Q: What does PET-OMat-S (machine-learned potential) give for NiHfAs2 (P4/nmm)?
A: The unit cell volume is 130.0 Å³ and the number of formula units Z is 2.

Task: estimate the PET-MAD-S 1.6 (machine-learned potential) result for CaZn3Al (I4mm).
Answer: conventional cell volume (10 atoms) 189.0 Å³